Calculated properties

* intermetallic NiPtCu₂ (space group C2/m, #12): r2SCAN meta-GGA unit cell volume 98.16 Å³, number of atoms in the cell 8, volume per atom 12.27 Å³
* tin silicide SnSi₅ (space group P2₁/m, #11): r2SCAN meta-GGA unit cell volume 1585 Å³, number of formula units Z 12
* Ag2Ga2S3Se (space group R3m): r²SCAN+D3(BJ) unit cell volume (hexagonal axes) 562.7 Å³, number of formula units Z 3
* NaGdBr3Cl (space group P-1): r²SCAN+rVV10 unit cell volume 333.5 Å³, number of formula units Z 2